{"formula": "Co5Si", "sg": "P-3m1", "xc": "DFT-PBEsol", "cell volume [Å³]": 62.54, "number of formula units Z": 1, "volume per atom [Å³]": 10.42}
{"formula": "Cd7(HPO4)2(PO4)2(SeO3)2", "sg": "P21/c", "xc": "DFT (r2SCAN)", "cell volume [Å³]": 976.1, "number of atoms in the cell": 74}
{"formula": "lithium iodate", "sg": "R-3", "xc": "r²SCAN+rVV10", "cell volume (hexagonal axes) [Å³]": 410.1, "number of formula units Z": 6}
{"formula": "ZnMgNI", "sg": "R3m", "xc": "r²SCAN+SOC", "cell volume (hexagonal axes) [Å³]": 205.5, "number of formula units Z": 3}
{"formula": "Lu2B4O9", "sg": "P-1", "xc": "r²SCAN+rVV10", "cell volume (Z = 2) [Å³]": 263.7}
{"formula": "Nb2NaRbO6", "sg": "Amm2", "xc": "DFT (r2SCAN)", "cell volume [Å³]": 526.0, "number of formula units Z": 4}
{"formula": "L11 NiCu", "sg": "R-3m", "xc": "DFT (r2SCAN)", "cell volume (hexagonal axes) [Å³]": 65.14, "number of atoms in the cell": 6, "volume per atom [Å³]": 10.86}
{"formula": "Pd2OsReTi4", "sg": "P4/mmm", "xc": "DFT-PBE", "cell volume [Å³]": 246.9, "number of atoms in the cell": 16}
{"formula": "AlIn2N3", "sg": "I-4m2", "xc": "PET-OMAD-S (machine-learned potential)", "cell volume (12 atoms) [Å³]": 163.8}
{"formula": "Mo2Ta2C3", "sg": "R-3m", "xc": "DFT (r2SCAN)", "cell volume (hexagonal axes, 21 atoms) [Å³]": 247.8}
{"formula": "HfZrO4", "sg": "P21/m", "xc": "MACE-MPA-0+D3(BJ) (machine-learned potential)", "cell volume (12 atoms) [Å³]": 135.7}
{"formula": "Nb2Hg2O7 pyrochlore", "xc": "r²SCAN+rVV10", "cell volume [Å³]": 1141, "number of formula units Z": 8, "volume per atom [Å³]": 12.97}
{"formula": "Hf4AlP", "sg": "I422", "xc": "r²SCAN+D3(BJ)", "cell volume (12 atoms) [Å³]": 221.9, "volume per atom [Å³]": 18.49}
{"formula": "SrPtO3", "sg": "P6322", "xc": "r²SCAN+D3(BJ)", "cell volume (10 atoms) [Å³]": 152.5, "volume per atom [Å³]": 15.25}
{"formula": "CuV7", "sg": "I4/mmm", "xc": "MACE-MPA-0 (machine-learned potential)", "cell volume [Å³]": 209.6, "number of atoms in the cell": 16}
{"formula": "Al3La4O10", "sg": "I4/mmm", "xc": "DFT-PBE", "cell volume [Å³]": 403.6, "number of formula units Z": 2}
{"formula": "Mg3HgSe4", "sg": "P-43m", "xc": "PET-OMat-S (machine-learned potential)", "cell volume [Å³]": 222.8, "number of formula units Z": 1, "volume per atom [Å³]": 27.85}
{"formula": "CuCo2VZr2", "sg": "C2/m", "xc": "PET-OMat-S (machine-learned potential)", "cell volume (12 atoms) [Å³]": 176.6}
{"formula": "TaTiC2", "sg": "R-3m", "xc": "SevenNet-0 (machine-learned potential)", "cell volume (hexagonal axes, 12 atoms) [Å³]": 128.6}
{"formula": "ZrNi4Cu", "sg": "F-43m", "xc": "DFT (r2SCAN)", "cell volume [Å³]": 296.4, "number of formula units Z": 4}
{"formula": "Hf4CN3", "sg": "Cmmm", "xc": "DFT-PBE", "cell volume [Å³]": 189.0, "number of atoms in the cell": 16}
{"formula": "Ti2HfIr2CoGa2", "sg": "P-4m2", "xc": "DFT-PBEsol", "cell volume [Å³]": 117.0, "number of atoms in the cell": 8, "volume per atom [Å³]": 14.63}
{"formula": "Zn3Mg3S2Se2Te2", "sg": "C2", "xc": "DFT-PBEsol", "cell volume [Å³]": 597.7, "number of atoms in the cell": 24, "volume per atom [Å³]": 24.90}
{"formula": "FeLa6", "sg": "Pnma", "xc": "DFT (r2SCAN)", "cell volume (Z = 4) [Å³]": 985.6}